compound & space group & method & result \\
\hline
Ba2CaMgAl2F14 & C2/c & r²SCAN with spin–orbit coupling & hole-band spin splitting 0.00 meV; VB spin-splitting coefficient α 0.00 eV Å; CB spin splitting 0.00 meV; k-linear conduction-band spin-splitting coefficient 0.00 eV Å \\
GaBrF & #2 & r²SCAN with spin–orbit coupling & hole-band spin splitting 0.00 meV; VB spin-splitting coefficient α 0.00 eV Å; CB spin splitting 0.00 meV; k-linear conduction-band spin-splitting coefficient 0.00 eV Å \\
Ti2CoIrAs2 & Pm & r²SCAN with spin–orbit coupling & hole-band spin splitting 0.00 meV; CB spin splitting 15 meV; k-linear conduction-band spin-splitting coefficient 0.12 eV Å \\
Ac$_{2}$GaAlO$_{6}$ & #225 & r²SCAN with spin–orbit coupling & hole-band spin splitting 0.00 meV; VB spin-splitting coefficient α 0.00 eV Å; CB spin splitting 0.00 meV; k-linear conduction-band spin-splitting coefficient 0.00 eV Å \\
K$_{2}$TlAlO$_{4}$ & #82 & r²SCAN with spin–orbit coupling & hole-band spin splitting 22 meV; CB spin splitting 0.00 meV \\
CsCN$_{3}$O$_{6}$ & #14 & r²SCAN with spin–orbit coupling & hole-band spin splitting 0.00 meV; VB spin-splitting coefficient α 0.00 eV Å; CB spin splitting 0.00 meV; k-linear conduction-band spin-splitting coefficient 0.00 eV Å \\
NaLi$_{3}$Pa$_{4}$O$_{12}$ & #204 & r²SCAN with spin–orbit coupling & hole-band spin splitting 0.00 meV; VB spin-splitting coefficient α 0.00 eV Å; CB spin splitting 0.00 meV; k-linear conduction-band spin-splitting coefficient 0.00 eV Å \\
Na$_{2}$CdGe$_{2}$Se$_{6}$ & #9 & r²SCAN with spin–orbit coupling & hole-band spin splitting 4 meV; VB spin-splitting coefficient α 0.11 eV Å; CB spin splitting 10 meV \\
Sc$_{3}$In$_{3}$HfSe$_{8}$ & #166 & r²SCAN with spin–orbit coupling & hole-band spin splitting 0.00 meV; VB spin-splitting coefficient α 0.00 eV Å; CB spin splitting 0.00 meV; k-linear conduction-band spin-splitting coefficient 0.00 eV Å \\
Ca$_{7}$SiN$_{6}$ & #60 & r²SCAN with spin–orbit coupling & hole-band spin splitting 0.00 meV; VB spin-splitting coefficient α 0.00 eV Å; CB spin splitting 0.00 meV; k-linear conduction-band spin-splitting coefficient 0.00 eV Å \\
C$_{16}$H$_{26}$O$_{2}$S$_{2}$ & #2 & r²SCAN with spin–orbit coupling & hole-band spin splitting 0.00 meV; VB spin-splitting coefficient α 0.00 eV Å; CB spin splitting 0.00 meV; k-linear conduction-band spin-splitting coefficient 0.00 eV Å \\
YScV$_{2}$O$_{8}$ & #119 & r²SCAN with spin–orbit coupling & hole-band spin splitting 0.00 meV; CB spin splitting 0.00 meV \\
Sr$_{2}$Pd(OH)$_{8}$ & #14 & r²SCAN with spin–orbit coupling & hole-band spin splitting 0.00 meV; VB spin-splitting coefficient α 0.00 eV Å; CB spin splitting 0.00 meV; k-linear conduction-band spin-splitting coefficient 0.00 eV Å \\
BaS$_{2}$F$_{10}$ & #15 & r²SCAN with spin–orbit coupling & hole-band spin splitting 0.00 meV; VB spin-splitting coefficient α 0.00 eV Å; CB spin splitting 0.00 meV; k-linear conduction-band spin-splitting coefficient 0.00 eV Å \\
C18H12CuIN6S2 & P-1 & r²SCAN with spin–orbit coupling & hole-band spin splitting 0.00 meV; VB spin-splitting coefficient α 0.00 eV Å; CB spin splitting 0.00 meV; k-linear conduction-band spin-splitting coefficient 0.00 eV Å \\
Na$_{2}$TlRhO$_{4}$ & #10 & r²SCAN with spin–orbit coupling & hole-band spin splitting 0.00 meV; VB spin-splitting coefficient α 0.00 eV Å; CB spin splitting 0.00 meV; k-linear conduction-band spin-splitting coefficient 0.00 eV Å \\